Formula & Symmetry & System & Functional & Remark & Result & expt. \\
\hline
AsTe2 & C2/m & - & r2SCAN+rVV10 & - & unscreened Drude plasma frequency ħω_p 4.08 eV; smallest eigenvalue of the unscreened plasma frequency tensor 2.90 eV; opaque-surface solar absorptance α$_{sol}$ 42 %; daylight transmittance of a 10 nm film 12 %; mean ε2 over 800–2500 nm (interband only, no Drude term) 16 & - \\
La$_4$CoIr & Cmmm & - & DFT-r2SCAN & - & width of the hyperbolic frequency range 0.00 eV; mean ε2 over 800–2500 nm (interband only, no Drude term) 31 & - \\
Rb2Rh2USe6 & C2/m & - & r2SCAN+rVV10 shifted to the HSE06 gap & - & index of refraction at 589 nm for light polarized perpendicular to the ab-plane 2.65; index of refraction at 589 nm along a principal axis tilted 19° from b 3.37; n(589 nm) at 19° from the a axis 3.54 & - \\
tetragonal CeC2 & I4/mmm & - & revTPSS & - & E$_f$ -0.3 eV atom⁻¹ & formation enthalpy -97.1 kJ/mol, or -0.335 eV/atom (tetragonal, 298 K) \\
Rb$_6$HgO$_2$ & P$\bar{3}$1m & - & DFT-HSE06 & - & calculated band-gap energy (incl. SOC) 0.00 eV & - \\
CsRb$_3$(SeH)$_2$I$_2$ & R$\bar{3}$m & - & r2SCAN+rVV10 & - & net magnetization 0.0 μB/atom & - \\
K$_2$Sn$_2$Se$_5$ & C2/c & - & r2SCAN+rVV10 & - & potassium electric field gradient (V$_{zz}$) -1.12 ×10²¹ V/m²; η$_Q$(K) 0.66; K quadrupolar coupling magnitude 1.63 MHz; highest pure quadrupole resonance frequency of potassium 0.873 MHz; tin electric field gradient (V$_{zz}$) -5.63 ×10²¹ V/m²; η$_Q$(Sn) 0.91 & - \\
Sc$_2$O$_3$ & R$\bar{3}$c & - & DFT-r2SCAN & - & net magnetization 0.0 μB/atom & - \\
CrCu$_5$ & Cmmm & - & MACE-MPA-0 (machine-learned potential) & - & VRH shear modulus G 40.52 GPa; Young's modulus (Voigt–Reuss–Hill average) 109.7 GPa; Voigt-Reuss-Hill Poisson ratio ν$_{VRH}$ 0.354; longitudinal acoustic velocity (polycrystalline average) 4.686 km s⁻¹; transverse acoustic velocity v$_T$ in polycrystalline form 2.230 km s⁻¹; Debye temperature Θ$_D$ from the average sound velocity 321.3 K & - \\
Al2SiTe & I-42d & interstitial N & r2SCAN, against HSE06's band edges & - & donor level below the CBM 0.82 eV; acceptor ionisation energy (E$_A$ − E$_V$) 1.06 eV; ionisation energy of the defect's deepest level with respect to the closer band edge 0.77 eV & - \\
γ′-TaCo$_3$ & - & Ga$_{Ta}$ defect, on 1 of 8 sublattice sites & mBEEF & doubtful: it includes the strain energy of another functional's geometry & substitution energy E$_{sub}$ 0.9 eV & - \\
K$_3$VO$_4$ & I$\bar{4}$2m & - & DFT-PBEsol & - & min. optical phonon freq. at Γ (imag. as negative) 68.31 cm^-1; average electronic part of the relative permittivity 2.618; isotropically averaged refractive index n(λ → ∞) 1.618; optical anisotropy Δn (n$_e$ − n$_o$) 0.000 & - \\
KIn$_4$ & I4/mmm & - & DFT-r2SCAN & - & Bader volume averaged over K sites 22.2 Å3; Bader volume averaged over In sites 31.9 Å3 & - \\
CaBiCr2O8 & F222 & - & r2SCAN+U & - & net magnetization 0.1 μB/atom & - \\
Ba$_3$AlAs$_3$ & Pnma & - & r2SCAN+rVV10 & - & m$_e$* 0.39 m_e & - \\
Hf$_2$Be$_2$In(211) surface & P4/mbm & - & DFT-r2SCAN & - & work function Φ 4.3 eV & - \\